DFT results

RuO4 (I-43m, no. 217) | the learned potential PET-MAD, at its own relaxed structure and not DFT's | equilibrium volume predicted by a machine-learned interatomic potential 17.63 Å³ per atom | MLIP formation energy (MLIP-relaxed structures) -0.643 eV/atom | ΔE_MLIP vs. competing phases (all phases MLIP-relaxed) 77 meV atom⁻¹; vs measured: RuO4 (phase not stated): formation enthalpy -239.3 kJ/mol
junction between CaZrO3 and NaNb0.25Ta0.75O3, strained to BaTiO3 (001) | a dielectric-dependent hybrid with spin–orbit coupling (remark: this method failed a lab check: barrier for electrons) | conduction-band edge of NaNb0.25Ta0.75O3 above that of CaZrO3 -2.141 eV
ZnCu (Pnma, no. 62) | r²SCAN | ħω_p (intraband, unscreened) 9.01 eV | smallest principal value of unscreened ħω_p 8.60 eV | ħω of the lowest plasmon 12.18 eV | quasi-static Q_LSPR (−ε1/ε2) at 633 nm 3.6 | solar absorptivity of the opaque material 18 % | VLT (10 nm film) 48 %
Co3In2S2 (R-3m) | r²SCAN | enthalpy of formation -0.33 eV/atom
Ba3Bi2InO9 (P-3m1) | r²SCAN (remark: metallic, and in good metals electrons carry most of the heat) | Pugh's ratio B/G 1.73 | longitudinal sound velocity 5.44 km/s | shear wave velocity 3.11 km/s | average sound velocity 3.46 km/s | Debye temp. 412 K | κ_min 1.0 W/(m·K)
KCaAsO4·8H2O (Amm2, no. 38) | r2SCAN+rVV10 shifted to the HSE06 gap | direct absorption edge (α = 1 μm⁻¹) 7.17 eV | calculated absorption edge offset above Eg 0.80 eV | direct absorption edge (α = 10 μm⁻¹) 7.46 eV | coefficient of direct absorption for 589 nm light 0.00 per μm | photovoltaic efficiency limit of a 0.5 μm film from direct optical transitions 0.0 %
monoclinic MoO2(010) on a K2Te(111) substrate | r2SCAN+rVV10 | d_min (film–substrate) 2.45 Å | dipole-induced potential shift at the interface 3.00 eV
Zr2IrGe2 (P4/mbm) | r²SCAN | Ge quadrupolar coupling magnitude 33.7 MHz | highest-frequency Ge NQR line 5.62 MHz
W2DyLiO8 (P2/c, no. 13) | r²SCAN | conduction-band effective mass along b 3.5 mₑ | me* at 3° from the (100) plane normal 4.9 mₑ | electron m* at 3° relative to the c axis 12 mₑ
NbSe3 (P21/m) | GGA-PBEsol | isotropic shear modulus 21.8 GPa | polycrystalline Young's modulus E 54.9 GPa | ν (polycrystalline) 0.257 | single-crystal elastic constant C11 38.7 GPa | single-crystal elastic constant C12 13.6 GPa | single-crystal elastic constant C13 23.1 GPa; vs measured: Young's modulus 250 GPa (298 K, along chain axis, vibrating reed)
Ga2AgSi2AsP4 (P2_1, no. 4) | r²SCAN | magnetization M 0.00 μB per atom
Ni7Si8 (P2/m, no. 10), (001) surface, top layer Si, then 2 Ni and, on the other side, top layer Si, then Ni, Ni, Si, Si and Ni | r²SCAN | mean E_surf 1.62 J m-2 | azimuthally averaged mean surface stress (tensile > 0) -0.6 N/m
InPtHf (P-62m, no. 189) | r²SCAN | total DOS at the Fermi energy calculated with SOC 0.22 per eV per atom
BaLa2O4 (Fd-3m) | HSE06 | calculated energy band gap 4.86 eV
C16H16N2O10Zn (P1, no. 1) | r2SCAN+rVV10 | 24 component of the elastic stiffness tensor in Voigt notation 3.1 GPa | 25 component of the elastic stiffness tensor in Voigt notation 5.5 GPa | 26 component of the elastic stiffness tensor in Voigt notation -10.8 GPa | 34 component of the elastic stiffness tensor in Voigt notation -0.7 GPa | 35 component of the elastic stiffness tensor in Voigt notation 3.1 GPa | 36 component of the elastic stiffness tensor in Voigt notation -3.2 GPa
BeInAlSe4 (I-4) | PET-OMat-S (machine-learned potential) | frequency of the lowest Γ-point optical mode (negative values denote imaginary frequencies) 78.02 cm-1 | orientation-averaged phonon thermal conductivity at room temperature 6.811 W/(m·K) | basal-plane (⊥ c) lattice thermal conductivity at room temperature 6.807 W/(m·K) | c-axis component of the lattice thermal conductivity tensor at room temperature 6.820 W/(m·K) | average κL at room temperature (isotopically pure) 6.974 W/(m·K)
CoEr3Si3 (C2/m, no. 12) | r²SCAN | total moment (4f moments not included) 0.00 μB per formula unit
monoclinic CuO (C2/c) | PBEsol with ACBN0's U's | bandgap calculated with ACBN0 0.49 eV
C2H10N2Nd2O16S4 (P-1) | r2SCAN+rVV10 | hole effective mass at 16° from the a axis 6.7 mₑ | hole effective mass at 16° from the c* axis 23 mₑ | hole effective mass mh* at 7° from the b* axis 38 mₑ
Cr2PdO6 (Pnnm, no. 58), at 600 K | r2SCAN+U | phonon thermal conductivity in the a direction inside one 100 nm grain 5.3 W/(m·K) | lattice thermal conductivity along the b axis within a single 100 nm grain 11 W/(m·K) | intragrain lattice thermal conductivity along c for a grain size of 100 nm 9.2 W/(m·K)
AgAlTeS (I212121), electrons | HSE06 with spin–orbit coupling | Seebeck coefficient at room temperature and a carrier concentration of 1e+18 cm⁻³ -303 μV/K | Seebeck coefficient at room temperature and a carrier concentration of 1e+19 cm⁻³ -128 μV/K | Seebeck coefficient at room temperature and a carrier concentration of 1e+20 cm⁻³ -35 μV/K
AlAuDy (Pnma, no. 62) | r²SCAN | dysprosium 5d density of states at the Fermi energy per eV per dysprosium atom 0.77 | gold 5d density of states at the Fermi energy per eV per gold atom 0.083 | aluminum 3p density of states at the Fermi energy per eV per aluminum atom 0.42
Sn4S6SeTe (R3m, no. 160) | PET-OMat-S (machine-learned potential) | frequency of the lowest Γ-point optical mode (negative values denote imaginary frequencies) 59.66 cm-1
RuAl(110)–ML SnO interface | r2SCAN+rVV10 with HSE06 band edges (remark: the sheet didn't stay whole; this method failed a lab check: a barrier's change between two contacts, against spectra) | electron Schottky barrier 1.99 eV | hole Schottky barrier 2.00 eV